Computed values

compound; symmetry; case; theory; result
intermetallic ScZr3Rh12; P4/mmm; -; r²SCAN; "energy above hull 2 meV/atom; cohesive energy 6.11 eV/atom; states at Fermi level 0.87 per eV per atom; unenhanced Sommerfeld coefficient 32.8 mJ/(mol K²); density 10.69 g/cm³"
iron cobalt phosphide FeCoP; P4/nmm; -; r²SCAN; "energy above hull 48 meV/atom; cohesive energy 4.64 eV/atom; states at Fermi level 0.37 per eV per atom; unenhanced Sommerfeld coefficient 2.64 mJ/(mol K²); density 7.20 g/cm³"
magnesium scandium sulfide MgSc3S4; I4/mmm; -; r²SCAN; "energy above hull 53 meV/atom; cohesive energy 5.16 eV/atom; states at Fermi level 0.36 per eV per atom; unenhanced Sommerfeld coefficient 6.72 mJ/(mol K²); density 3.37 g/cm³"
calcium palladium platinum boride Ca3Pd6PtB2; R-3m; -; r²SCAN; "energy above hull 28 meV/atom; cohesive energy 4.77 eV/atom; states at Fermi level 0.18 per eV per atom; unenhanced Sommerfeld coefficient 5.0 mJ/(mol K²); density 8.18 g/cm³; formation energy with spin-orbit coupling -0.686 eV/atom"
silver platinum chloride Ag3PtCl8; C222; -; r²SCAN+rVV10; "energy above hull 27 meV/atom; cohesive energy 2.83 eV/atom; states at Fermi level 0.46 per eV per atom; unenhanced Sommerfeld coefficient 13.2 mJ/(mol K²); density 4.63 g/cm³; formation energy with spin-orbit coupling -0.661 eV/atom"
Al1 In2 Pd1 Pt2 Zr3; Amm2; -; PBEsol+DMFT; electronic heat capacity coefficient γ 5.706 mJ/(mol K²)
MnAl2; P4/mmm; on the lattice of MnGa2; PBEsol+DMFT; electronic heat capacity coefficient γ 18.990 mJ/(mol K²)
Rb2ScPaS4; P2/m; -; r²SCAN+rVV10; "energy above hull 43 meV/atom; cohesive energy 4.98 eV/atom; states at Fermi level 0.44 per eV per atom; unenhanced Sommerfeld coefficient 8.32 mJ/(mol K²); density 4.65 g/cm³; formation energy with spin-orbit coupling -1.851 eV/atom"